crystal & symmetry & method & result \\
\hline
ZrPt$_2$S$_6$ & C2/m & r2SCAN+D3(BJ) & cell volume V (Z = 2) 361.1 Å³ \\
ThPt$_3$B & P4mm & r2SCAN+rVV10 & cell volume V 82.45 Å³; number of atoms in the cell 5 \\